Calculations on CuGaO2, doped with 10^18 cm⁻³ Na, grown at 1100 °C with anion share 1 and copper share 0 and 10^−2 bar of hydrogen, annealed at 400 °C with r2SCAN (remark: hydrogen from H2 or its compound with the anion, whichever gives it the lower chemical potential) yield a log10 of the holes per cm³ of 20.16, a log10 of the solubility per cm³ of 20.49 and a supersaturation of -0.694 eV. With r2SCAN, we obtain for GaAs, doped with 10^19.25 cm⁻³ Be, grown at 900 °C with anion share 0.5 a log10 of the holes per cm³ of 19.25, a log10 of the compensating charge per cm³ of 13.34, a log10 of the solubility per cm³ of 20.69 and a supersaturation of -0.781 eV.